DFT results

TaBO4 (I41/amd) / r2SCAN, quasi-harmonic to first order / mean linear thermal expansion from 300 to 1000 K by r2SCAN 4.5 10⁻⁶/K / thermal pressure coefficient at 300 K by r2SCAN 2.65 MPa/K / thermal expansion along a at 300 K by r2SCAN 3.2 10⁻⁶/K / thermal expansion along b at 300 K by r2SCAN 3.2 10⁻⁶/K / thermal expansion along c at 300 K by r2SCAN 2.9 10⁻⁶/K